First-principles data

| Crystal | Space group | Case | Functional | Remark | Result |
|---|---|---|---|---|---|
| BaNb2F12 | P1 | - | r2SCAN meta-GGA | - | static dielectric constant ε_0 6.5 |
| LaBO3 | #62 | electron transport | HSE06 + SOC | - | maximum power factor divided by relaxation time at 600 K 24 ×10¹⁰ W/(m K² s); maximum power factor divided by relaxation time at 900 K 29 ×10¹⁰ W/(m K² s) |
| amorphous AsSbSe (atomic ratio As:Sb:Se = 21:46:33) | - | - | r2SCAN with HSE06's shift | a learned potential made the glass; this method failed a lab check: Tauc gap, between like materials | calculated Tauc gap 0.630 eV |
| MnNa3F7 | #8 | - | r2SCAN+U | - | mean Bader effective charge Q_B of Na 0.91 e; mean Bader effective charge Q_B of Mn 2.27 e; mean Bader effective charge Q_B of F -0.72 e |